1. BaNb₂O₃(PO₄)₂ (space group R3̄c, rhombohedral): DFT-r2SCAN unit cell volume (hexagonal axes, Z = 6) 1325 Å³